Compound, Space group, Method, Remark, Result
B2BaSe4, "Cccm, No. 66", r2SCAN+rVV10 with HSE06 band edges, only lower bounds, p type limit above valence band -0.35 eV; n type limit below conduction band 0.78 eV
C6H5Cu2N5, "P21/c, No. 14", r2SCAN+rVV10 with HSE06 band edges, only lower bounds, p type limit above valence band 1.17 eV
YCuTe2, P3m1, r2SCAN+rVV10 with HSE06 band edges, -, p type limit above valence band -0.18 eV; n type limit below conduction band 0.93 eV
Ca2O3Sr, "P-3m1, No. 164", r2SCAN with HSE06 band edges, only lower bounds, p type limit above valence band 0.06 eV; n type limit below conduction band 0.04 eV
Ga2O9Y4, "P21/c, No. 14", r2SCAN with HSE06 band edges, -, p type limit above valence band 1.54 eV; n type limit below conduction band 0.92 eV
ordered Mg0.75Hg0.25Se, "P-43m, No. 215", r2SCAN+rVV10 with HSE06 band edges, -, p type limit above valence band 0.34 eV; n type limit below conduction band -0.17 eV
As2CuGa3Te2, "P-4m2, No. 115", r2SCAN+rVV10 with HSE06 band edges, -, p type limit above valence band -0.40 eV; n type limit below conduction band 0.41 eV